AlZn$_{2}$Ba [Cmcm] was studied in DFT-r2SCAN, where its energy above the hull (EAH) equals 50 meV per atom, its crystal binding energy relative to isolated atoms equals 2.37 eV per atom, its electronic density of states at the Fermi level N(E$_{F}$) equals 0.49 per eV per atom, its bare electronic specific heat coefficient γ equals 4.64 mJ/(mol K²) and its crystal density equals 4.98 g/cm3.
Within DFT-r2SCAN, SnGaAu$_{4}$ [Cmc2$_{1}$] is found to have an energy above the hull (EAH) of 53 meV per atom, a crystal binding energy relative to isolated atoms of 3.37 eV per atom, an electronic density of states at the Fermi level N(E$_{F}$) of 0.35 per eV per atom, a bare electronic specific heat coefficient γ of 4.98 mJ/(mol K²), a crystal density of 13.88 g/cm3 and a spin-orbit-corrected formation energy per atom of -0.068 eV per atom.
Within r2SCAN+rVV10, Cr3Nb5Se20 [P1] is found to have an energy above the hull (EAH) of 12 meV per atom, a crystal binding energy relative to isolated atoms of 4.33 eV per atom, an electronic density of states at the Fermi level N(E$_{F}$) of 0.16 per eV per atom, a bare electronic specific heat coefficient γ of 10.4 mJ/(mol K²) and a crystal density of 5.94 g/cm3.
Within r2SCAN+rVV10, Sb$_{3}$Te [R$\bar{3}$m] is found to have an energy above the hull (EAH) of 83 meV per atom, a crystal binding energy relative to isolated atoms of 2.69 eV per atom, an electronic density of states at the Fermi level N(E$_{F}$) of 0.58 per eV per atom, a bare electronic specific heat coefficient γ of 5.44 mJ/(mol K²), a crystal density of 6.85 g/cm3 and a spin-orbit-corrected formation energy per atom of 0.029 eV per atom.